Computed values

TASK run on MgTe (F-43m), -3% uniaxial strain along [111] finished: median energy of the optical transitions = 7.184 eV
DFT-PBEsol run on Ca₅Bi₂O₂ (P4/mmm, no. 123), (001) biaxial strain, ε = +2.4% finished: median energy of the optical transitions = 3.433 eV, energy relative to the unstrained cell = 9.955 meV/atom, mean in-plane stress, positive in tension = 2.837 GPa
DFT-r2SCAN run on ordered Hg₀.₂Mg₀.₈S (I-4, no. 82) finished: median energy of the optical transitions = 7.039 eV
DFT-r2SCAN run on BaHfPb₂O₆ (F-43m, no. 216) finished: median energy of the optical transitions = 6.975 eV